Calculated properties

C14 MgCo2 (space group P63/mmc) / DFT-r2SCAN / saturation magnetic polarisation J_s: 0.94 T / electron spin polarisation at ε_F: -61 %
Fe₆Zn₂C (space group P4/mmm, tetragonal) / DFT-r2SCAN / saturation magnetic polarisation J_s: 1.67 T / electron spin polarisation at ε_F: -40 %